crystal; symmetry; functional; colour CIELAB (L*); colour CIELAB (a*); colour CIELAB (b*); colour CIELAB (C*)
MgPtYZn; F-43m; r²SCAN; 74; 16; 22; 27
RbTlSb; C2/m; r2SCAN+rVV10; 69; 2; -5; 5